Calculated properties

According to r2SCAN+U, monoclinic Zn2CoTeO6 (C2/c) (at 300 K) has a third- to second-order force ratio F3/F2 in percent at classical thermal displacements of 15, a four-phonon scattering as a percentage of all scattering of heat-carrying phonons of 5 and an off-diagonal contribution to lattice thermal conductivity in percent of 3.
At the r2SCAN with HSE06 band edges level, Eu on Bi's site in BiBO3 (P21/c) shows a number of unpaired electrons in the 0 charge state of 6, a number of unpaired electrons in the -1 charge state of 7 and a number of unpaired electrons in the -2 charge state of 8.
At the r2SCAN meta-GGA level, Ti2CoRh2CuAl2 (P-4m2) shows a calculated band gap of 0.00 eV.
According to r2SCAN+SOC, the (010) surface plane of orthorhombic HfZr4CN4 (Imm2) (6.8 Å film) has a workfunction of 2.32 eV.
According to r2SCAN meta-GGA, tetragonal CeMg2H7 (P41212) (at 300 K) has a median heat-carrier MFP of 54 nm, a thermal-conductivity-weighted median phonon group velocity of 3.1 km/s and a κ-weighted median phonon relaxation time of 16 ps.
According to r2SCAN meta-GGA, tetragonal Mg5Ag4Zn (P4/mmm) has a width of the hyperbolic frequency range of 0.00 eV and a mean imaginary part of the interband dielectric function from 800 to 2500 nm of 25.
According to r2SCAN+rVV10, rhombohedral Cs2TlTa6Cl18 (R-3) has a mean atoms-in-molecules (AIM) charge on Cs of 0.88 e, a mean atoms-in-molecules (AIM) charge on Tl of 0.77 e, a mean atoms-in-molecules (AIM) charge on Ta of 1.50 e and a mean atoms-in-molecules (AIM) charge on Cl of -0.64 e.
According to r2SCAN+rVV10, orthorhombic Sr2InAlSe5 (Cmc21) has an E_hull of 21 meV/atom, a cohesive energy of the solid of 4.19 eV atom⁻¹ and a mass per unit volume of 5.02 g/cm3.
At the r2SCAN+rVV10 level, Pm-3m ScAl3(110) on P42/mnm GeO2(110), fit 2 (remark: this method failed a lab check: work of separation) shows a W_sep of 1.96 J/m².
At the PBEsol+D3(BJ)-ATM level, ZnRh2In (Fm-3m) shows a lowest optical phonon frequency at Γ (imaginary shown as negative) of 181.0 cm-1.
At the r2SCAN meta-GGA level, tetragonal LaZn2Al6 (P4/mmm) shows an optical absorption per unit volume of a small spherical particle in water between 400 and 700 nm of 7.0 μm²/μm³ and an optical absorption per unit volume of a small spherical particle in water between 700 and 1350 nm of 2.4 μm²/μm³.
At the r2SCAN + SOC level, Na2Al2Si3O10·3H2O (Cc) shows an energy separation of the spin-split valence bands of 0.00 meV and a spin splitting of the conduction band of 0.00 meV.
At the r2SCAN meta-GGA level, orthorhombic Cu2GaSe3 (Imm2) shows an unscreened plasma frequency of 2.99 eV, a Fermi-surface rms average of vF of 3.81 ×10⁵ m/s, a ρ·λ of 22.3 ×10⁻¹⁶ Ω m², a smallest principal plasma frequency of 2.64 eV, a maximum Drude plasma frequency of 3.28 eV and a ρλ along the most favorable axis of 19.2 ×10⁻¹⁶ Ω m².
At the r2SCAN meta-GGA level, orthorhombic BaFeTe3 (Pca21) shows a mass per unit volume of 5.77 g/cm3, a formation energy with respect to competing phases of 81 meV/atom, a cohesive energy of the solid of 3.53 eV atom⁻¹ and a DOS at the Fermi level of 0.13 per eV per atom.
At the LAK level, rhombohedral Rb3ScBr6 (R-3) (remark: doubtful) shows a reciprocal of the direction-averaged inverse hole effective mass of 4.476 m_e.
At the r2SCAN+rVV10 level, tetragonal C12H28BrN (I-4) shows a Vzz at the N nucleus of 0.132 ×10²¹ V/m², an EFG asymmetry (N) of 0.00, a magnitude of CQ(N) of 0.065 MHz, a highest zero-field quadrupole resonance frequency of the N nuclei of 0.049 MHz, a Vzz at the Br nucleus of 0.20 ×10²¹ V/m² and an EFG asymmetry (Br) of 0.00.
At the r2SCAN shifted to the HSE06 gap level, KCd2P3O10 (P21/m) shows a refractive index n along [010] at λ = 589 nm of 1.66, a refractive index at 589 nm for light polarized at 43° to a of 1.66 and a n (λ = 589 nm, E at 26° to c) of 1.67.
According to r2SCAN + SOC, V3W3Al2 (R32) has a W orbital moment for magnetization along the c axis of -0.004 Bohr magnetons and a mL(W) with spins along the a direction of -0.006 Bohr magnetons.
According to r2SCAN meta-GGA, tetragonal TaV2Au2 (I4/mmm) has a DOS at the Fermi level (SOC included) of 0.59 per eV per atom.
At the r2SCAN meta-GGA level, tetragonal NiRh4CuAl2 (P4/mmm) shows an unscreened plasma frequency of 4.82 eV, a Fermi-surface rms average of vF of 5.08 ×10⁵ m/s, a ρ·λ of 12.4 ×10⁻¹⁶ Ω m², a smallest principal plasma frequency of 4.62 eV, a maximum Drude plasma frequency of 4.92 eV and a ρλ along the most favorable axis of 11.8 ×10⁻¹⁶ Ω m².
According to r2SCAN+rVV10, triclinic C10H10N4O (P-1) has an electron effective mass along an axis tilted 19 degrees from [110] of 14 m_e and an electron effective mass along an axis tilted 13 degrees from [1−10] of 26 m_e.
According to dielectric-dependent PBE0, amorphous B2O3 on monolayer MoSe2 (remark: a learned potential made the glass; this method failed its lab check) has a calculated insulator band gap of 10.383 eV.
According to r2SCAN with HSE06 band edges, the point defect N_S in monoclinic Ag2MgSiSe3S (Cm) (remark: further charges may be stable) has a number of unpaired electrons in the 0 charge state of 1 and a number of unpaired electrons in the -1 charge state of 0.00.
According to r2SCAN meta-GGA, tetragonal Pd5Au2Bi (I4/mmm) has a mean imaginary part of the interband dielectric function from 800 to 2500 nm of 48.